Computed values

orthorhombic ZnMg₃O₄ [Pmm2], +3% biaxial strain in the (001) plane by r2SCAN → maximum first-shell Mg–neighbour separation r_max 2.173 Å, ε_⊥ (normal to the (001) plane) -3.503 %